Within r²SCAN, Ca2H(BH4)3 (C2) is found to have a mass per unit volume of 1.21 g/cm³, a decomposition energy ΔE_d (compound minus competing phases) of 40 meV per atom and a cohesion energy of 3.34 eV/atom.

rhombohedral Sr3TaAs3O (R3m) was studied in GGA-PBE, where its mass per unit volume equals 5.42 g/cm³, its decomposition energy ΔE_d (compound minus competing phases) equals 140 meV per atom and its cohesion energy equals 4.46 eV/atom.

Within r²SCAN, orthorhombic Gd2Si2B (Cmcm) is found to have a mass per unit volume of 5.97 g/cm³, a decomposition energy ΔE_d (compound minus competing phases) of 511 meV per atom, a cohesion energy of 4.97 eV/atom and a density of states at the Fermi energy of 0.28 per eV per atom.

Within r²SCAN, orthorhombic BaAg2P4 (Fddd) is found to have a mass per unit volume of 4.72 g/cm³, a decomposition energy ΔE_d (compound minus competing phases) of 154 meV per atom, a cohesion energy of 3.39 eV/atom and a density of states at the Fermi energy of 0.03 per eV per atom.

Within r²SCAN, monoclinic IrO2F (C2/c) is found to have a mass per unit volume of 8.99 g/cm³, a decomposition energy ΔE_d (compound minus competing phases) of 139 meV per atom, a cohesion energy of 4.36 eV/atom and a density of states at the Fermi energy of 0.52 per eV per atom.

hcp Ru (P63/mmc) was studied in r²SCAN, where its mass per unit volume equals 12.44 g/cm³, its decomposition energy ΔE_d (compound minus competing phases) equals 1 meV per atom, its cohesion energy equals 6.30 eV/atom and its density of states at the Fermi energy equals 0.77 per eV per atom. As measured, it has a density of 12.1 g/cm³ (hcp) and a cohesive energy of 6.62 eV per atom (hexagonal).

Within rev-vdW-DF2, triclinic C4H2S4 (P1) is found to have a mass per unit volume of 1.92 g/cm³ and a decomposition energy ΔE_d (compound minus competing phases) of 260 meV per atom.

triclinic NiMn2OsO6 (P1) was studied in r2SCAN+U, where its mass per unit volume equals 7.14 g/cm³ and its density of states at the Fermi energy equals 0.103 per eV per atom.

tetragonal K2MnTiSe4 (I-42m) was studied in r²SCAN, where its mass per unit volume equals 3.79 g/cm³ and its cohesion energy equals 3.77 eV/atom.

Within GGA-PBE, hcp indium metal (spin-unpolarized) is found to have a mass per unit volume of 6.88 g/cm³, a cohesion energy of 2.31 eV/atom and a density of states at the Fermi energy of 0.46 per eV per atom. Experiment gives In (I4/mmm) a cohesive energy of 58 kcal/mol (298 K). Experiment gives In (distorted fcc, I4/mmm) a density of 7.3 g/cm³.

Within r2SCAN+rVV10, orthorhombic K2NaAlAs2 (Ibam) is found to have a mass per unit volume of 2.89 g/cm³, a decomposition energy ΔE_d (compound minus competing phases) of -64 meV per atom and a cohesion energy of 2.87 eV/atom. In the lab, K2NaAlAs2 (Ibam) shows a density of 2.85 g/cm³ (orthorhombic, X-ray density).

tetragonal Ba2NiMn2O5 (I-4m2) was studied in r²SCAN, where its mass per unit volume equals 5.74 g/cm³, its decomposition energy ΔE_d (compound minus competing phases) equals 226 meV per atom, its cohesion energy equals 5.02 eV/atom and its density of states at the Fermi energy equals 0.20 per eV per atom.

cubic TiPd2Cd (Fm-3m) was studied in r²SCAN, where its mass per unit volume equals 9.59 g/cm³, its cohesion energy equals 3.97 eV/atom and its density of states at the Fermi energy equals 0.73 per eV per atom.

Within r²SCAN, rhombohedral LuHfN2 (R-3m) is found to have a mass per unit volume of 12.90 g/cm³, a cohesion energy of 7.09 eV/atom and a density of states at the Fermi energy of 0.208 per eV per atom.

monoclinic Ca3ScPd12Ge2 (P2_1/m) was studied in r²SCAN, where its mass per unit volume equals 8.31 g/cm³, its decomposition energy ΔE_d (compound minus competing phases) equals 35 meV per atom, its cohesion energy equals 4.44 eV/atom and its density of states at the Fermi energy equals 0.24 per eV per atom.

cubic LiMoTeS (F-43m) was studied in r²SCAN, where its mass per unit volume equals 5.85 g/cm³, its decomposition energy ΔE_d (compound minus competing phases) equals 77 meV per atom and its cohesion energy equals 3.93 eV/atom.